{"formula": "orthorhombic Si₃Zr", "sg": "Pmma", "xc": "r2SCAN", "unit cell volume (Z = 12) [Å³]": 845.3}
{"formula": "orthorhombic BaFeSn", "sg": "Cmcm", "xc": "r2SCAN", "volume of the conventional unit cell [Å³]": 2892, "number of formula units Z": 32}
{"formula": "rhombohedral AgK₂Pd₃", "sg": "R-3m", "xc": "r2SCAN", "unit-cell volume (hexagonal axes) [Å³]": 373.7, "number of atoms in the cell": 18}
{"formula": "zinc-blende MgSe", "xc": "PBEsol", "volume of the conventional unit cell (Z = 4) [Å³]": 209.2, "volume per atom [Å³]": 26.14}
{"formula": "rhombohedral Fe₅W₃", "sg": "R32", "xc": "HSE06", "unit cell volume (hexagonal axes) [Å³]": 330.1, "number of atoms in the cell": 24}
{"formula": "monoclinic MgO₆P₂", "sg": "C2/m", "xc": "r2SCAN", "unit cell volume [Å³]": 205.6, "number of atoms in the cell": 18}
{"formula": "cubic Ge₄Pb₃Si", "sg": "P-43m", "xc": "r2SCAN+SOC", "volume of the unit cell [Å³]": 230.0, "number of atoms in the cell": 8, "volume per atom [Å³]": 28.75}
{"formula": "rutile HfO2", "sg": "P42/mnm", "xc": "TM", "cell volume [Å³]": 74.79, "number of atoms in the cell": 6, "volume per atom [Å³]": 12.47}